Calculated properties

At the r²SCAN+rVV10 level, RaEuAgS3 in C2/m shows a magnitude of the spin contribution to the europium magnetic moment in the presence of SOC of 6.37 μ_B, a magnitude of the spin contribution to the sulfur magnetic moment in the presence of SOC of 0.13 μ_B and a net spin moment with SOC of 5.98 μB per formula unit.
According to r²SCAN+rVV10, Cu2CrS4 in I-42m has an a-axis lattice constant of 5.218 Å, a unit cell dimension c of 9.917 Å, a ρ_calc of 3.780 g cm⁻³ and an average nearest-neighbor distance ⟨dNN⟩ of 2.164 Å.
At the r²SCAN+rVV10 level, ordered Ba0.5Ca0.5RhSi in P4mm shows a PDOS(EF) of barium 5d orbitals per eV per atom of Ba of 0.70, a PDOS(EF) of calcium 3d orbitals per eV per atom of Ca of 0.42, a PDOS(EF) of rhodium 4d orbitals per eV per atom of Rh of 0.23 and a PDOS(EF) of silicon 3p orbitals per eV per atom of Si of 0.27.
At the HSE06+SOC level, electrons in In2AsP in P-4m2 shows a Seebeck coefficient (1e+18 cm⁻³ doping, 300 K) of -144 μV/K and a Seebeck coefficient (1e+19 cm⁻³ doping, 300 K) of -44 μV/K.
According to DFT (r2SCAN), Ba4As2S in Fd-3m (with the lattice vectors of Ba4P2S) has an isotropic Poisson ratio (VRH) of 0.436.
According to DFT (r2SCAN), lanthanum orthovanadate in I4_1/a has an EFG Vzz (La) of -8.13 ×10²¹ V/m², an EFG asymmetry (La) of 0.00, an unsigned quadrupole coupling constant (QCC) of La of 40.5 MHz, a highest La NQR frequency of 8.67 MHz, an EFG Vzz (V) of 3.54 ×10²¹ V/m² and an EFG asymmetry (V) of 0.00.
According to HSEsol, ordered Hg0.5Cd0.5Se0.5S0.5 in R3m has a net spin moment of 0.00 μB per atom.
At the hybrid DFT (HSE06) level, the (Se_As + Mg_Ga) complex in gallium monoarsenide shows an E_bind (Mg_Ga (q = -1) + Se_As (q = +1) → (Mg_Ga–Se_As) (q = 0), energy cost of separating the pair) of 0.68 eV.
At the DFT (r2SCAN) level, Zn4V2O9 in P2_1 shows an average net Bader charge per Zn atom of 1.39 e, an average net Bader charge per V atom of 2.28 e and an average net Bader charge per O atom of -1.13 e.
According to hybrid DFT (HSE06), ZrSnO4 in Cmmm has a computed bandgap of 3.88 eV.
At the DFT (r2SCAN) level, ScMgPt2 in Fm-3m shows a bare plasma frequency ωpl of 7.65 eV, an rms electron group velocity at EF of 9.02 ×10⁵ m/s and a figure of merit ρ0λ of 7.89 ×10⁻¹⁶ Ω m².
According to r²SCAN+rVV10, CaAgScCl6 in P-31c has a ΔE_hull of 15 meV per atom, an atomisation energy per atom of 4.13 eV per atom and a ρ_calc of 3.02 g cm⁻³.
At the mBEEF level, Hg2Zn3S4Se in R3m (remark: doubtful: the gap is so narrow that the bands may be inverted) shows a CBM effective mass of 0.10 mₑ.
According to DFT (r2SCAN), Y4Pd2InGe4 in C2/m has a mean atoms-in-molecules (AIM) basin volume for Y of 16.0 Å^3, a mean atoms-in-molecules (AIM) basin volume for Pd of 21.0 Å^3, a mean atoms-in-molecules (AIM) basin volume for In of 28.2 Å^3 and a mean atoms-in-molecules (AIM) basin volume for Ge of 23.7 Å^3.
At the DFT (r2SCAN) level, ditungsten nitride in P6_3/mmc shows a ρ(300 K) of 22.0 μΩ cm. Experiment gives W2N (β, Fm-3m) a resistivity of 71 μΩ cm (298 K).
According to r²SCAN+SOC, holes in AlVO4 in C2/m has a Seebeck coefficient (1e+18 cm⁻³ doping, 300 K) of 772 μV/K, a Seebeck coefficient (1e+19 cm⁻³ doping, 300 K) of 574 μV/K, a Seebeck coefficient (1e+20 cm⁻³ doping, 300 K) of 376 μV/K and a Seebeck coefficient (1e+21 cm⁻³ doping, 300 K) of 183 μV/K.
At the DFT (r2SCAN) level, glassy Al0.32Y0.3Hf0.29Sc0.09Ox (remark: a learned potential made the glass) shows a static relative permittivity of 16.550.
At the DFT (r2SCAN) level, cubic Co2NbSn shows an optical absorption per unit volume of a small spherical particle in water between 400 and 700 nm of 6.8 μm²/μm³ and an optical absorption per unit volume of a small spherical particle in water between 700 and 1350 nm of 2.5 μm²/μm³.
According to r²SCAN+rVV10, YTe2 in P4/nmm (no spin) has a ρ_calc of 6.59 g cm⁻³, an atomisation energy per atom of 4.49 eV per atom and a DOS at the Fermi level of 0.165 per eV per atom.
At the r²SCAN shifted to the HSE06 gap level, CsMn(SeO4)2 in C2/m shows a refractive index at 589 nm nearly parallel to a* of 1.71, a real part of the refractive index for E ∥ b at 589 nm of 1.77 and a refractive index at 10° from [001] at a wavelength of 589 nm of 1.77.
According to r²SCAN+U, the (1 0 0) facet of nickel(II) metaphosphate in C2/c has a surface energy γ of 0.91 J m⁻².
According to DFT (r2SCAN), TiVMoCo in F-43m has a DOS at EF of 0.39 per eV per atom.
At the r²SCAN+SOC level, CsLiSnSe2 in C2/m shows a SOC-induced valence-band spin splitting of 0.00 meV, a k-linear spin-splitting coefficient of the valence band of 0.00 eV Å, a CB spin splitting of 0.00 meV and a spin-splitting coefficient αCB of 0.00 eV Å.
According to DFT (r2SCAN), BaPdGe2 in Cmcm has a resistivity × MFP, worst axis of 40.7 ×10⁻¹⁶ Ω m².